First-principles data

Compound, Symmetry, Method, Result
Ba4AgCuO6, Cmcm, r2SCAN meta-GGA, electronic contribution to the dielectric constant 5.39; ionic contribution to the dielectric constant 10.4; optical index n 2.32; birefringence 0.059; R (below Eg) 0.158; electronic polarisability 30.1 Å³ per formula unit
La2Au7Al3, P2/m, r2SCAN meta-GGA, unscreened Drude plasma energy 4.67 eV; lowest bare plasma energy over all polarisations 4.27 eV; position of the lowest plasmon resonance 11.13 eV; LSPR quality factor −ε′/ε″ (λ = 633 nm) 0.54; solar absorptance at zero transmittance 35 %; fraction of daylight transmitted by a 10-nm-thick film 36 %